{"compound": "triclinic Rh₂IrPt₆", "space_group": "P-1", "method": "r2SCAN", "magnetization [T]": 0.38, "spin polarization at the Fermi level [%]": 5}
{"compound": "monoclinic LiCo₂Ni₆Ga₉As₂", "space_group": "P2/m", "system": "(110) facet, no spin", "method": "PBEsol", "surface energy [J m-2]": 1.29}
{"compound": "BaSrSi", "space_group": "Pnma", "system": "at 600 K", "method": "r2SCAN", "heat-carrier mean free path (median) [nm]": 8.7, "median vg of heat-carrying phonons [km s⁻¹]": 1.6, "median heat-carrier lifetime [ps]": 4.6}
{"compound": "Nb2VFe3", "space_group": "P63/mmc", "method": "r2SCAN", "bulk elastic modulus [GPa]": 188}